Ga5Sb3N5As3 (Pm), on the lattice of Ga5Al3N5As3 / r2SCAN-L / calculated band gap: 0.00 eV